Computed values

We ran r²SCAN on Co₅O₈ (F4̄3m) and found that its magnetic moment is 0.38 μB per atom.
We ran GGA-PBEsol on Cd₂MnSeTe₂ (Imm2) (-2% biaxial strain in the (001) plane) and found that its magnetic moment is 0.83 μB per atom.
When La₄NiTl₁₂ (Im3̄m) is calculated with r²SCAN, the magnetic moment is 0.00 μB per atom.
When CsPbPO₄ (Pnma) is calculated with r²SCAN, the magnetic moment is 0.00 μB per atom.
We ran r²SCAN on Pt₃Pb₇ (Im3̄m) and found that its magnetic moment is 0.00 μB per atom.
We ran r²SCAN on LiAl(CN₂)₂ (Pnnm) and found that its magnetic moment is 0.00 μB per atom.
We ran r2SCAN+rVV10 on K₂MgMo₂O₈·2H₂O (P1̄) and found that its magnetic moment is 0.00 μB per atom.
We ran r²SCAN on ScGe (Cmcm) and found that its magnetic moment is 0.00 μB per atom.
When orthorhombic perovskite KCaF₃ is calculated with r²SCAN, the magnetic moment is 0.00 μB per atom.
We ran r2SCAN+rVV10 on SrZn2P2 (P-3m1) and found that its magnetic moment is 0.00 μB per atom.
We ran rev-vdW-DF2 on Te4IBr (C2/m) and found that its magnetic moment is 0.00 μB per atom.
When Sr₂CoOsO₆ (P1̄) is calculated with r2SCAN+U, the magnetic moment is 0.00 μB per atom.
We ran GGA-PBEsol on BaCo₂In₆Ga₃ (P6/mmm) and found that its magnetic moment is 0.00 μB per atom.
When Y3Mg (Pm-3m) is calculated with r²SCAN, the magnetic moment is 0.52 μB per atom.
We ran r²SCAN on D03 YMg3 (Fm-3m) and found that its magnetic moment is 0.00 μB per atom.
When ZnPt(CN)₄ (I4̄m2) is calculated with r²SCAN, the magnetic moment is 0.00 μB per atom.